DFT results

formula	symmetry	functional	result
C13H9N5O2	P-1	r²SCAN+rVV10	DOS effective mass m_d* of the conduction band 4.9 mₑ; effective conduction band density of states (300 K) 2.8e+20 cm^-3; energy separation between the two lowest conduction bands 0.03 eV; effective hole mass 3.9 mₑ; m_h* (DOS) 7.6 mₑ; hole effective density of states (Nv) at 300 K 5.3e+20 cm^-3
trigonal Sr₃ZnRu₂O₉	P3̄m1	DFT-r2SCAN	DOS effective mass m_d* of the conduction band 7.4 mₑ; effective conduction band density of states (300 K) 5.1e+20 cm^-3; energy separation to the next conduction band of the same spin 0.14 eV; effective hole mass 3.4 mₑ; m_h* (DOS) 11 mₑ; hole effective density of states (Nv) at 300 K 9.5e+20 cm^-3
tetragonal BaAl₂Se₄	I422	r²SCAN+rVV10	DOS effective mass m_d* of the conduction band 0.69 mₑ; effective conduction band density of states (300 K) 1.4e+19 cm^-3; energy separation between the two lowest conduction bands 0.43 eV; effective hole mass 1.5 mₑ; m_h* (DOS) 4.8 mₑ; hole effective density of states (Nv) at 300 K 2.6e+20 cm^-3
AgScS2	R3m	DFT-r2SCAN	DOS effective mass m_d* of the conduction band 2.4 mₑ; effective conduction band density of states (300 K) 9.4e+19 cm^-3; energy separation between the two lowest conduction bands 1.63 eV; effective hole mass 0.65 mₑ; m_h* (DOS) 1.1 mₑ; hole effective density of states (Nv) at 300 K 2.8e+19 cm^-3
LuP5O14	C2/c	DFT-r2SCAN	DOS effective mass m_d* of the conduction band 0.54 mₑ; effective conduction band density of states (300 K) 9.8e+18 cm^-3; energy separation between the two lowest conduction bands 0.66 eV; effective hole mass 7.7 mₑ; m_h* (DOS) 5.4 mₑ; hole effective density of states (Nv) at 300 K 3.2e+20 cm^-3
tetragonal Rb₂Yb₂BiP	P4mm	r²SCAN+rVV10	DOS effective mass m_d* of the conduction band 1.2 mₑ; effective conduction band density of states (300 K) 3.1e+19 cm^-3; energy separation between the two lowest conduction bands 0.31 eV; valence-band separation E_v1 − E_v2 0.00 eV
orthorhombic BaCaSn₂O₆	Pmc2₁	DFT-r2SCAN	DOS effective mass m_d* of the conduction band 0.37 mₑ; effective conduction band density of states (300 K) 5.6e+18 cm^-3; energy separation between the two lowest conduction bands 2.72 eV; effective hole mass 2.7 mₑ; m_h* (DOS) 4.7 mₑ; hole effective density of states (Nv) at 300 K 2.6e+20 cm^-3
monoclinic Ca₂TiTaO₆	C2/m	r²SCAN+U	DOS effective mass m_d* of the conduction band 1.1 mₑ; effective conduction band density of states (300 K) 3e+19 cm^-3; energy separation to the next conduction band of the same spin 0.11 eV; effective hole mass 3.1 mₑ; m_h* (DOS) 7.4 mₑ; hole effective density of states (Nv) at 300 K 5.1e+20 cm^-3
Ag2F3	C2/c	DFT-r2SCAN	DOS effective mass m_d* of the conduction band 5.8 mₑ; effective conduction band density of states (300 K) 3.5e+20 cm^-3; energy separation to the next conduction band of the same spin 0.00 eV; effective hole mass 3.2 mₑ; m_h* (DOS) 3.4 mₑ; hole effective density of states (Nv) at 300 K 1.6e+20 cm^-3
rhombohedral ordered PtBr₀.₅Cl₀.₅	R3m	r²SCAN+rVV10	DOS effective mass m_d* of the conduction band 2.6 mₑ; effective conduction band density of states (300 K) 1.1e+20 cm^-3; energy separation between the two lowest conduction bands 1.26 eV; effective hole mass 0.42 mₑ; m_h* (DOS) 0.39 mₑ; hole effective density of states (Nv) at 300 K 6.2e+18 cm^-3
monoclinic KMnCmWO₆	P2₁	r²SCAN+U	DOS effective mass m_d* of the conduction band 2.0 mₑ; effective conduction band density of states (300 K) 6.9e+19 cm^-3; energy separation to the next conduction band of the same spin 0.15 eV; effective hole mass 3.1 mₑ; m_h* (DOS) 6.8 mₑ; hole effective density of states (Nv) at 300 K 4.5e+20 cm^-3
monoclinic Li₂DyErS₄	P2/m	DFT-r2SCAN	DOS effective mass m_d* of the conduction band 0.97 mₑ; effective conduction band density of states (300 K) 2.4e+19 cm^-3; energy separation between the two lowest conduction bands 0.01 eV; effective hole mass 0.95 mₑ; m_h* (DOS) 2.8 mₑ; hole effective density of states (Nv) at 300 K 1.1e+20 cm^-3
trigonal AgNiIrF₆	P3̄1c	r²SCAN+U	DOS effective mass m_d* of the conduction band 0.57 mₑ; effective conduction band density of states (300 K) 1.1e+19 cm^-3; energy separation to the next conduction band of the same spin 0.53 eV; effective hole mass 7.9 mₑ; m_h* (DOS) 11 mₑ; hole effective density of states (Nv) at 300 K 9.8e+20 cm^-3
RbK3Pa2Se6	C2/m	r²SCAN+rVV10	DOS effective mass m_d* of the conduction band 9.3 mₑ; effective conduction band density of states (300 K) 7.1e+20 cm^-3; energy separation to the next conduction band of the same spin 0.06 eV; m_h* (DOS) 20 mₑ; hole effective density of states (Nv) at 300 K 2.3e+21 cm^-3; splitting between the top valence band and the next same-spin band 0.06 eV
Na3Sr2TaO6	C2/m	DFT-r2SCAN	DOS effective mass m_d* of the conduction band 0.53 mₑ; effective conduction band density of states (300 K) 9.8e+18 cm^-3; energy separation between the two lowest conduction bands 1.00 eV; effective hole mass 4.7 mₑ; m_h* (DOS) 11 mₑ; hole effective density of states (Nv) at 300 K 8.7e+20 cm^-3
triclinic Sm₂B₄O₉	P1̄	DFT-r2SCAN	DOS effective mass m_d* of the conduction band 6.0 mₑ; effective conduction band density of states (300 K) 3.7e+20 cm^-3; energy separation between the two lowest conduction bands 0.26 eV; effective hole mass 7.2 mₑ; m_h* (DOS) 8.5 mₑ; hole effective density of states (Nv) at 300 K 6.2e+20 cm^-3
elpasolite Cs₂KAlF₆	-	DFT-r2SCAN	DOS effective mass m_d* of the conduction band 0.46 mₑ; effective conduction band density of states (300 K) 7.8e+18 cm^-3; energy separation between the two lowest conduction bands 0.78 eV; effective hole mass 27 mₑ; m_h* (DOS) 45 mₑ; hole effective density of states (Nv) at 300 K 7.6e+21 cm^-3
Cs3Rb2AtO6	C2/m	DFT-r2SCAN	DOS effective mass m_d* of the conduction band 0.74 mₑ; effective conduction band density of states (300 K) 1.6e+19 cm^-3; energy separation between the two lowest conduction bands 2.80 eV; effective hole mass 6.3 mₑ; m_h* (DOS) 16 mₑ; hole effective density of states (Nv) at 300 K 1.5e+21 cm^-3
monoclinic PbP₂O₇	P2₁	DFT-r2SCAN	DOS effective mass m_d* of the conduction band 0.71 mₑ; effective conduction band density of states (300 K) 1.5e+19 cm^-3; energy separation between the two lowest conduction bands 1.29 eV; effective hole mass 8.2 mₑ; m_h* (DOS) 9.4 mₑ; hole effective density of states (Nv) at 300 K 7.2e+20 cm^-3
monoclinic Na₃ErY₂S₆	C2/m	DFT-r2SCAN	DOS effective mass m_d* of the conduction band 1.4 mₑ; effective conduction band density of states (300 K) 4.3e+19 cm^-3; energy separation between the two lowest conduction bands 0.41 eV; effective hole mass 1.1 mₑ; m_h* (DOS) 2.1 mₑ; hole effective density of states (Nv) at 300 K 7.5e+19 cm^-3
tetragonal Tl₂TeBr₆	P4/mnc	r²SCAN+rVV10	DOS effective mass m_d* of the conduction band 1.5 mₑ; effective conduction band density of states (300 K) 4.7e+19 cm^-3; energy separation between the two lowest conduction bands 0.00 eV; effective hole mass 3.3 mₑ; m_h* (DOS) 7.7 mₑ; hole effective density of states (Nv) at 300 K 5.4e+20 cm^-3
rhombohedral (S₈)₃(AsI₃)	R3m	r²SCAN+rVV10	DOS effective mass m_d* of the conduction band 3.5 mₑ; effective conduction band density of states (300 K) 1.7e+20 cm^-3; energy separation between the two lowest conduction bands 0.32 eV; effective hole mass 2.9 mₑ; m_h* (DOS) 6.5 mₑ; hole effective density of states (Nv) at 300 K 4.2e+20 cm^-3
triclinic C₂₂H₂₈MgN₂O₁₀	P1̄	r²SCAN+rVV10	DOS effective mass m_d* of the conduction band 11 mₑ; effective conduction band density of states (300 K) 9.1e+20 cm^-3; energy separation between the two lowest conduction bands 0.23 eV; effective hole mass 4.8 mₑ; m_h* (DOS) 5.9 mₑ; hole effective density of states (Nv) at 300 K 3.6e+20 cm^-3
BaSr2PbCl8	Pmmm	r²SCAN+rVV10	DOS effective mass m_d* of the conduction band 2.3 mₑ; effective conduction band density of states (300 K) 8.8e+19 cm^-3; energy separation between the two lowest conduction bands 0.22 eV; effective hole mass 2.4 mₑ; m_h* (DOS) 3.9 mₑ; hole effective density of states (Nv) at 300 K 2e+20 cm^-3
monoclinic BaCuBr₃	P2₁/c	r²SCAN+rVV10	DOS effective mass m_d* of the conduction band 0.41 mₑ; effective conduction band density of states (300 K) 6.6e+18 cm^-3; energy separation between the two lowest conduction bands 0.63 eV; effective hole mass 16 mₑ; m_h* (DOS) 10 mₑ; hole effective density of states (Nv) at 300 K 8.2e+20 cm^-3
monoclinic Sr₂ZnMoO₆	C2/m	DFT-r2SCAN	DOS effective mass m_d* of the conduction band 2.7 mₑ; effective conduction band density of states (300 K) 1.1e+20 cm^-3; energy separation between the two lowest conduction bands 0.41 eV; effective hole mass 1.0 mₑ; m_h* (DOS) 3.6 mₑ; hole effective density of states (Nv) at 300 K 1.7e+20 cm^-3
triclinic TlAuVCl₆	P1	r²SCAN+U+rVV10	DOS effective mass m_d* of the conduction band 6.1 mₑ; effective conduction band density of states (300 K) 3.8e+20 cm^-3; energy separation to the next conduction band of the same spin 0.16 eV; E_CBM(opposite spin) − E_CBM 1.01 eV; effective hole mass 2.6 mₑ; m_h* (DOS) 2.8 mₑ
NaYO2	R-3m	DFT-r2SCAN	DOS effective mass m_d* of the conduction band 2.2 mₑ; effective conduction band density of states (300 K) 8.1e+19 cm^-3; energy separation between the two lowest conduction bands 1.63 eV; effective hole mass 3.2 mₑ; m_h* (DOS) 13 mₑ; hole effective density of states (Nv) at 300 K 1.1e+21 cm^-3
hexagonal CsGeP	P6₃mc	r²SCAN+rVV10	DOS effective mass m_d* of the conduction band 1.9 mₑ; effective conduction band density of states (300 K) 6.6e+19 cm^-3; energy separation between the two lowest conduction bands 0.00 eV; effective hole mass 0.40 mₑ; m_h* (DOS) 0.90 mₑ; hole effective density of states (Nv) at 300 K 2.2e+19 cm^-3
cubic NaBi₂Sb₃O₁₁	Pn3̄	DFT-r2SCAN	DOS effective mass m_d* of the conduction band 1.9 mₑ; effective conduction band density of states (300 K) 6.8e+19 cm^-3; energy separation between the two lowest conduction bands 0.33 eV; effective hole mass 14 mₑ; m_h* (DOS) 13 mₑ; hole effective density of states (Nv) at 300 K 1.2e+21 cm^-3
tetragonal PrBi₂O₄Br	P4/mmm	DFT-r2SCAN	DOS effective mass m_d* of the conduction band 0.30 mₑ; effective conduction band density of states (300 K) 4.2e+18 cm^-3; energy separation between the two lowest conduction bands 1.98 eV; effective hole mass 1.1 mₑ; m_h* (DOS) 2.1 mₑ; hole effective density of states (Nv) at 300 K 7.6e+19 cm^-3
monoclinic Na₂ThPuN₄	P2/m	DFT-r2SCAN	DOS effective mass m_d* of the conduction band 7.6 mₑ; effective conduction band density of states (300 K) 5.3e+20 cm^-3; energy separation to the next conduction band of the same spin 0.39 eV; effective hole mass 1.4 mₑ; m_h* (DOS) 5.6 mₑ; hole effective density of states (Nv) at 300 K 3.3e+20 cm^-3